Simulation summary

crystal; symmetry; system; theory; result
GaPSeS3; P1; Se vacancy; r²SCAN with HSE06 band edges; "number of unpaired electrons in the +2 charge state 0.00; number of unpaired electrons in the +1 charge state 1; number of unpaired electrons in the 0 charge state 0.00; number of unpaired electrons in the -1 charge state 1; number of unpaired electrons in the -2 charge state 0.00"
tetragonal beryllium telluride (BeTe); P42/mnm, no. 136; sulfur substituting for tellurium, 1 in 16; r2SCAN; "cell length a 6.820 angstrom; c-axis lattice parameter 3.979 angstrom; mean dopant-site bond length (CN = 4) 2.182 angstrom; relative variation of the volume per atom -2.645 %"
monoclinic Ba4PtAu2; C2/m, no. 12; -; r2SCAN; "mean Bader effective charge Q_B of Ba 1.10 e; mean Bader effective charge Q_B of Pt -1.69 e; mean Bader effective charge Q_B of Au -1.36 e"
monoclinic Sr2ZrTiO6; C2/m, no. 12; neutral titanium antisite on the zirconium site, 40-atom cell, from the pure elements; PBEsol; formation energy E_f 0.75 eV